Calculated properties

Task: estimate the r²SCAN result for ordered Ba0.5Sr0.5Si (space group Amm2).
Answer: colour CIELAB (L*) 69, colour CIELAB (a*) 3, colour CIELAB (b*) -1 and colour CIELAB (C*) 3

Task: estimate the r2SCAN+rVV10 result for MgZnSe2 (space group P-4m2).
Answer: mean Bader basin volume (Mg) 6.7 Å³, mean Bader basin volume (Zn) 14.8 Å³ and mean Bader basin volume (Se) 37.7 Å³

Task: estimate the r2SCAN+rVV10 result for C4H4Br2CuN8O6 (space group P21/c).
Answer: bulk over shear modulus 1.80, longitudinal sound speed 4.46 km/s, transverse sound speed 2.52 km/s, mean sound speed 2.80 km/s, Debye temperature 370 K and minimum lattice thermal conductivity 1.0 W/(m K)

Q: What does r2SCAN+rVV10 give for CsLiCaCl4 (space group P21/m)?
A: The hole mass (along b) is 0.90 m_e and the hole mass (at 2° from a) is 14 m_e.

Task: estimate the r²SCAN result for Y10Ga3Te3 (space group P-62m).
Answer: interband ε2 (3 eV) 10 and interband ε2 (5 eV) 7.9

Q: What does r2SCAN+rVV10 and PBEsol+U give for Cu2MnSiTe4 (space group I-42m)?
A: The electronic permittivity is 11.7, the ionic permittivity is 1.25, the refractive index is 3.42, the birefringence is 0.185, the reflectance below the gap is 0.300 and the electronic polarisability is 40.0 Å³ per formula unit.

Task: estimate the HSE06 result for the (1 0 0) surface plane of La3Ni2Ge2 (space group Immm) (10.6 Å thin film).
Answer: calculated band gap 0.00 eV

Task: estimate the r2SCAN+rVV10 result for a film of Fd-3m LaNi2(110) on F-43m InAs(110).
Answer: shortest distance across 2.26 Å and interface dipole -2.08 eV

Q: What does r2SCAN+U give for TlCrWO6 (space group P312)?
A: The energy above hull is 31 meV/atom and the density is 8.29 g/cm³.

Task: estimate the r²SCAN result for ordered CuIn0.5Ga0.5S2 (space group I-4) (remark: without LO-TO splitting).
Answer: highest zone-center phonon 341 cm⁻¹

Task: estimate the r²SCAN result for Cs2ZrTi3O9 (space group P63/m).
Answer: formation energy -3.16 eV per atom

Q: What does DD-r2SCANH give for Al2CTe (space group I-42d)?
A: The calculated smallest direct gap is 1.632 eV.

Q: What does r2SCAN+rVV10 give for LaCoSi (space group P4/nmm)?
A: The volume is 19.7 Å³ per atom.

Task: estimate the DD-RSH-CAM result for interstitial H in HgCdO2 (space group C2/m) (remark: The perfect crystal gains by a distortion that a defect or a carrier set off in another calculation, so it is probably unstable at 0 K, and these numbers are for the undistorted form).
Answer: transition level above valence band (+1/0) 2.80 eV and transition level below conduction band (+1/0) 0.07 eV

Task: estimate the PET-OMAD-S (machine-learned potential) result for Tl3InP2Sb2 (space group C2) (in the unit cell of Tl3InP2Bi2) (remark: without LO-TO splitting).
Answer: highest zone-center phonon 277 cm⁻¹

Task: estimate the MACE-MPA-0 (machine-learned potential) result for ordered Bi2SSe0.5Te1.5 (space group Imm2) (remark: without LO-TO splitting).
Answer: highest zone-center phonon 211 cm⁻¹

Q: What does r2SCAN+rVV10 give for I4/mcm CuAl2(110) on Fm-3m K2Te(111) (remark: this method failed a lab check: work of separation)?
A: The work of separation is 0.382 J/m².

Task: estimate the r2SCAN+rVV10 result for NH4AmHP3O10 (space group P-1).
Answer: mean Bader charge (N) -1.16 e, mean Bader charge (H) 0.54 e, mean Bader charge (Am) 2.28 e, mean Bader charge (P) 3.87 e and mean Bader charge (O) -1.54 e

Task: estimate the AK13 result for CdMnS2 (space group Pmm2) (remark: not the ground state).
Answer: electron effective mass 0.26 electron masses

Q: What does r²SCAN give for CaCoB4 (space group Pbam)?
A: The plasma frequency is 1.90 eV, the rms Fermi velocity is 3.20 ×10⁵ m/s, the resistivity times mean free path is 45.0 ×10⁻¹⁶ Ω m², the lowest plasma frequency is 1.61 eV, the highest plasma frequency is 2.15 eV and the resistivity times mean free path along best axis is 37.7 ×10⁻¹⁶ Ω m².

Q: What does r²SCAN give for SnNi3Ge2 (space group P6/mmm)?
A: The lowest optical phonon at the zone centre (negative if imaginary) is 70.61 cm⁻¹.

Q: What does r2SCAN+rVV10 give for MgGa2S4 (space group R-3m)?
A: The calculated band gap is 1.69 eV.

Q: What does r2SCAN+rVV10 with HSE06 band edges give for F-43m BP(110) grown on Cmc21 BaMgF4(010)?
A: The valence offset (film less substrate) is 5.31 eV and the conduction offset (film less substrate) is -2.20 eV.

Task: estimate the r²SCAN result for CuMgOF2 (space group P1).
Answer: density 4.45 g/cm³, energy above competing phases 47 meV/atom and cohesive energy 4.60 eV/atom